Calculated properties

NaCdAsO4 in I-4
functional: LDA
effective mass of electrons: 0.43 m₀

hexagonal YCaKF₆ in P6̄
functional: HISS
effective mass of electrons: 0.63 m₀

orthorhombic YBO₂Te in Cmc2₁
functional: r2SCAN
effective mass of electrons: 1.10 m₀

monoclinic YInGaScN₄ in Pm
functional: PBEsol
effective mass of electrons: 0.34 m₀

rhombohedral RbNF₆ in R3̄
functional: r2SCAN
effective mass of electrons: 2.20 m₀

C12H18ClNO2 in P21
functional: r²SCAN+rVV10
effective mass of electrons: 2.30 m₀

tetragonal Y₂O₂Te in I4/mmm
functional: rSCAN
effective mass of electrons: 1.72 m₀

cubic WSnCu₆S₈ in F4̄3m
functional: r2SCAN
effective mass of electrons: 0.21 m₀

Na2Ba3(CN2)4 in P21/c
functional: r2SCAN
effective mass of electrons: 3.60 m₀

wurtzite-stannite CdLi₂GeS₄
functional: r²SCAN+rVV10, without spin-orbit coupling, over all directions
effective mass of electrons: 0.30 m₀

GeS2 in Ibam
functional: r²SCAN+rVV10
effective mass of electrons: 0.65 m₀

triclinic GaAuTe₂ in P1
functional: r²SCAN+rVV10
effective mass of electrons: 0.36 m₀